Crystal; Space group; System; Functional; Remark; Result
(10-11) SrCoRuO6 surface; P312; outermost layer 2 O, subsurface Ru; r²SCAN+U; -; work function 5.5 eV
TaPd2Pt4; C2/m; -; r2SCAN; -; "interband ε2 (0.5 eV) 106; interband ε2 (0.75 eV) 80; interband ε2 (1 eV) 55; interband ε2 (1.25 eV) 47; interband ε2 (1.5 eV) 43; interband ε2 (2 eV) 26"
Nb2Ir2GaSb; I-42d; -; r²SCAN shifted to the HSE06 gap; -; "refractive index at long wavelengths 4.23; electronic permittivity 17.9; refractive index at 589 nm 5.80; birefringence at long wavelengths 0.012; birefringence at 589 nm 0.172; onset of direct absorption at 1 per μm 1.44 eV"
Ba2YbBiO6; R-3; -; r2SCAN; -; largest spin moment within a sphere 0.93 μB
Pm2Se3; Pnma; -; r2SCAN; -; energy of formation -2.2 eV per atom
Cs2Cd2SSe2; C2/m; -2% (100) biaxial strain; r2SCAN; -; lowest optical phonon at the zone centre (negative if imaginary) 31.87 cm⁻¹
indium arsenide (110)–palladium silicide interface; -; -; r²SCAN with HSE06 band edges; "this method failed a lab check: a barrier's change between two contacts on one III–V crystal; this method failed a lab check: a barrier's change between two nitrides or other such compounds on Si or Ge"; "electron barrier -0.45 eV; hole barrier 0.70 eV"
LaPt2As2; I4/mmm; -; r2SCAN; -; "permittivity at 633 nm (ε1) -2.3; permittivity at 633 nm (ε2) 12"
Ca5LaPt6; Cmmm; -; r2SCAN; -; "mean Bader charge (Ca) 1.38 e; mean Bader charge (La) 1.53 e; mean Bader charge (Pt) -1.40 e"
Ga3Sb3Te4Se2; P-1; in the Ga3Bi3Te4Se2 lattice; PET-OMAD-S (machine-learned potential); without LO-TO splitting; top optical phonon 140 cm⁻¹
CaMnBi2; P4/nmm; -; r²SCAN+rVV10; -; sizes of spin moments (with spin-orbit coupling, Mn) 4.23 μB
cubic zirconium oxysulfide (100)/hexagonal tungsten diselenide (0001) junction, coincidence cell 2; -; -; r²SCAN+rVV10 with HSE06 band edges; -; "valence offset (film less substrate) 0.279 eV; conduction offset (film less substrate) 2.35 eV"
BaB2GeO6; R-3; -; MACE-MPA-0 (machine-learned potential); -; bulk modulus 105 GPa
Ca3Ag2In7; R-3m; -; r2SCAN; -; "reflectance (450 nm) 62 %; reflectance (550 nm) 64 %; reflectance (633 nm) 67 %; reflectance (650 nm) 66 %"
V3Pd4; P6/mmm; -; r2SCAN; -; "wavelength (dip in reflectance) 480 nm; reflectance (dip in reflectance) 59 %"
Cd2ScNbO6; P21/c; -; r2SCAN; -; "energy above hull 5 meV/atom; cohesive energy 5.48 eV/atom; density 6.37 g/cm³"